Calculated properties

Compound; Symmetry; Method; Result
trigonal YbTiSbO6; P312, #149; DFT (r2SCAN); "Yb-projected spin moment magnitude from a calculation with spin-orbit coupling 0.86 μ_B; net spin magnetic moment including spin–orbit interaction 0.91 μB per formula unit"
monoclinic TlRu(SO4)2; C2/m, #12; DFT (r2SCAN); Ru-projected spin moment magnitude from a calculation with spin-orbit coupling 0.61 μ_B
monoclinic CsPbPuS3; P21/m, #11; r2SCAN+rVV10; "Pu-projected spin moment magnitude from a calculation with spin-orbit coupling 4.55 μ_B; net spin magnetic moment including spin–orbit interaction 4.84 μB per formula unit"